Calculated properties

Stillinger-Weber (force field) predicts that ordered Cd0.75Zn0.25S0.25Te0.75 (space group R3m) ((11-20) in-plane biaxial strain of +3%) has a lowest optical phonon at the zone centre (negative if imaginary) of 38.57 cm⁻¹.

DFT (r2SCAN) gives CoSb2-type RhP2 a strongest infrared line of 317 cm-1, a strongest infrared line's intensity of 674 km/mol, a total infrared intensity of 1666 km/mol and a highest polar longitudinal frequency of 462 cm-1.

DFT (r2SCAN) gives β-BiF3 a mean Bader charge (Bi) of 2.31 e and a mean Bader charge (F) of -0.77 e.

r2SCAN shifted to the HSE06 gap predicts that TbErW2N6 (space group C2/c) has a refractive index at long wavelengths of 2.56, an electronic permittivity of 6.55, a refractive index at 589 nm of 2.71, a birefringence at long wavelengths of 0.119, a birefringence at 589 nm of 0.128 and a Abbe number of 14.

DFT-PBEsol predicts that TiMo2 (space group Cmmm) (on the lattice of TiNb2) has a density of states within about 0.2 eV of the Fermi level of 1.254 states/eV per atom.

DFT (r2SCAN) gives InNb6Te3Se5 (space group P-6) a formation energy of -0.78 eV per atom.

DFT-PBEsol gives AuPd5As (space group P4/mmm) a lowest optical phonon at the zone centre (negative if imaginary) of 88.85 cm⁻¹, a resistivity from phonons at 300 K (in the basal plane) of 7.243 μΩ cm, a resistivity from phonons at 300 K (along c) of 9.596 μΩ cm, an electron-phonon coupling constant λ of 0.183 and an electrons' mean free path at 300 K of 15.51 nm.

r2SCAN+SOC predicts that n-type carriers in Mg5Pd10Si16 (space group F-43m) (remark: The undoped crystal's own electrons and holes change the coefficient by 10 μV/K or more up to 10²¹ per cm³ at 300 K, up to 10²¹ at 600 K and up to 10²¹ at 900 K, and the second set's often at heavier doping and lower temperature too. Those values hang on the overlap, and on giving electrons and holes the same relaxation time. HSE06 gives these bands no gap) has a highest power factor over relaxation time (300 K) of 19 ×10¹⁰ W/(m K² s), a highest power factor over relaxation time (600 K) of 14 ×10¹⁰ W/(m K² s) and a highest power factor over relaxation time (900 K) of 10 ×10¹⁰ W/(m K² s).

r2SCAN+rVV10 gives the CH3NH3AsO2·H2O(001) surface (space group P2_1) (outermost layer H, subsurface O) an outer atoms move out from slab middle (H) of 0.14 Å.

r2SCAN+U+rVV10 gives Rb4MnSbCl12 (space group P4/mmm) a net magnetic moment of 0.00 μB per atom.

hybrid DFT (HSE06) predicts that the point defect H(i) in γ-Ge3N4 has a transition level above valence band (+1/-1) of 2.79 eV and a transition level below conduction band (+1/-1) of 0.65 eV.

DFT (r2SCAN) predicts that Ag2ZnGa6 (space group C2/m) (remark: elastically unstable) has a density of 7.28 g/cm³.

hybrid DFT (HSE06) predicts that Si substituting for C (site 2 of 2) in Ti8C3N4 (space group C2/m) (1 in 6) has a density of states within about 0.4 eV of the Fermi level of 0.258 states/eV per atom.

DFT (r2SCAN) gives HfTiRu (space group Amm2) a volume of 16.9 Å³ per atom.

r2SCAN shifted to the HSE06 gap gives Na6PoO6 (space group R-3) a refractive index at long wavelengths of 1.78, an electronic permittivity of 3.15, a refractive index at 589 nm of 1.85, a birefringence at long wavelengths of 0.046, a birefringence at 589 nm of 0.055 and a Abbe number of 12.

DFT-PBEsol gives the (311) surface of Au (space group Im-3m) (3.4 Å film) a density of states within about 0.2 eV of the Fermi level of 0.375 states/eV per atom.